Computed values

Formula & Symmetry & System & Method & Remark & Result & expt. \\
\hline
SrAu$_3$ & Pmmm & - & r²SCAN & - & imaginary part of the interband dielectric function at 0.5 eV 1.6; imaginary part of the interband dielectric function at 0.75 eV 1.6; imaginary part of the interband dielectric function at 1 eV 3.7; imaginary part of the interband dielectric function at 1.25 eV 9.7; imaginary part of the interband dielectric function at 1.5 eV 21; imaginary part of the interband dielectric function at 2 eV 13 & - \\
chalcopyrite copper gallium telluride & I$\bar{4}$2d & +1% uniaxial strain parallel to [110] & r²SCAN & - & V/N 27.5 Å^3/atom & - \\
Sc$_2$RuPd & P4/mmm & - & r²SCAN & - & V/N 17.0 Å^3/atom & - \\
Zr3Ti on amorphous HfO2 & - & - & r²SCAN & a learned potential made the glass & metal work function after separation from the dielectric 3.488 eV; W$_{sep}$ (unrelaxed) 3.750 J m⁻² & - \\
Sr2MnGaO5 & Ima2 & - & r²SCAN+U & - & K$_0$ 126 GPa & - \\
UNi$_4$In & F$\bar{4}$3m & - & r²SCAN & - & largest sphere-integrated spin magnetisation 1.76 μ_B & - \\
MgSc$_3$In$_2$ & - & (10$\bar{1}$0) thin film, ~9 Å slab cut parallel to {211} of the cubic parent structure, with Ga occupying the outermost In sites & HSE06 & - & workfunction 3.60 eV & - \\
CaSn3 & P4mm & - & r²SCAN & - & electric field gradient V$_{zz}$ at Ca -0.02 ×10²¹ V/m² & - \\
V3Sb(PO4)6 & P1 & - & r²SCAN & - & E$_f$ -2.32 eV atom⁻¹ & - \\
HfRhAl & Pnma & - & r²SCAN & - & Drude plasma frequency 2.68 eV; v$_F$,rms 3.55 ×10⁵ m/s; electrical resistivity times electron MFP 25.9 ×10⁻¹⁶ Ω m²; plasma frequency along the direction where it is lowest 2.44 eV; maximum plasma energy ħω_p 2.96 eV; ρλ along the most favorable axis 23.0 ×10⁻¹⁶ Ω m² & - \\
NiAuSe$_2$ & R$\bar{3}$m & - & r²SCAN & - & absorption cross section per particle volume (C$_{abs}$/V) for a small sphere immersed in water, 400 to 700 nm 15 μm²/μm³; absorption cross section per particle volume (C$_{abs}$/V) for a small sphere immersed in water, 700 to 1350 nm 8.7 μm²/μm³ & - \\
Sr$_2$SnBiP & P2$_1$/m & - & r²SCAN+rVV10 & - & modulus of elasticity in shear 13.3 GPa; Young's modulus 35.4 GPa; Poisson's coefficient ν 0.33; theoretical density 5.23 g cm⁻³; bulk modulus −V(∂P/∂V) 33.7 GPa; A^U 1.5 & - \\
K3In2GaO6 & C2/m & - & SevenNet-l3i5 (machine-learned potential) & - & lowest optical phonon frequency at Γ (imaginary shown as negative) 98.77 cm-1 & - \\
HfZr3Zn2 & P4mm & - & rev-vdW-DF2 & - & N(E) within ~0.2 eV of E$_F$ 1.044 states/eV per atom & - \\
Pd$_6$SbTe$_2$ & I4mm & - & HSE06 & - & calculated band-gap energy 0.00 eV & - \\
CuMnInTe$_3$ (0 1 0) surface & Cm & terminated by CuMnInTe$_3$ over CuMnInTe$_3$ & r²SCAN+rVV10 & - & E$_{surf}$ 0.47 J m⁻² & - \\
Ti$_3$Rh$_4$Au & R$\bar{3}$m & - & HSE06 & - & N(E) within ~0.4 eV of E$_F$ 0.476 states/eV per atom & - \\
CaSc$_6$Se$_8$ & Fm$\bar{3}$m & - & r²SCAN & - & modulus of elasticity in shear 50.2 GPa; Young's modulus 123 GPa; Poisson's coefficient ν 0.23; theoretical density 4.77 g cm⁻³; bulk modulus −V(∂P/∂V) 75.5 GPa; A^U 0.50 & - \\
α-PbO2 & Pbcn & at 2 GPa & r²SCAN & - & calculated band-gap energy 0.00 eV & PbO2 (β, P42/mnm) at ambient pressure: optical gap = 1.7 eV \\
Cu2CdSnTe4 & I-42m & holes & HSE06 + SOC & - & thermoelectric power (TEP) at 900 K with doping of 1e+18 per cubic centimetre 2 μV/K; thermoelectric power (TEP) at 900 K with doping of 1e+19 per cubic centimetre 339 μV/K; thermoelectric power (TEP) at 900 K with doping of 1e+20 per cubic centimetre 209 μV/K; thermoelectric power (TEP) at 900 K with doping of 1e+21 per cubic centimetre 82 μV/K & - \\
MgTaNbO$_6$ & P2$_1$2$_1$2 & - & r²SCAN shifted to the HSE06 gap & - & n (E ∥ a, λ = 589 nm) 2.18; refractive index for 589 nm light polarised parallel to the b-axis 2.14; refractive index n$_c$ at 589 nm 2.09 & - \\
BiAs & R3 & no spin & r²SCAN+rVV10 & - & V/N 30.0 Å^3/atom & - \\
Ta$_3$Ru$_5$B$_2$ & P4/mbm & - & HSE06 + SOC & - & undoped electrical conductivity over relaxation time along the a axis at 300 K 21 ×10¹⁸ per Ω m s; undoped electrical conductivity over relaxation time along the a axis at 600 K 20 ×10¹⁸ per Ω m s; undoped electrical conductivity over relaxation time along the a axis at 900 K 21 ×10¹⁸ per Ω m s; σ$_c$/τ (undoped, 300 K) 470 ×10¹⁸ per Ω m s; σ$_c$/τ (undoped, 600 K) 460 ×10¹⁸ per Ω m s; σ$_c$/τ (undoped, 900 K) 460 ×10¹⁸ per Ω m s & - \\
Sc$_6$Os$_7$Al$_{16}$ & Fm$\bar{3}$m & - & r²SCAN & - & theoretical density 7.18 g cm⁻³; formation energy ΔE$_{cp}$ relative to the most competing phases 3 meV/atom; E$_{coh}$ 5.43 eV atom⁻¹; DOS(E$_F$) 0.44 per eV per atom & - \\